Calculated properties

We ran PBE on Ag/Pd(100) (ε = +2%, T = 400 K, F = 12 ML/s) and found that its step-descent barrier is 0.493 eV.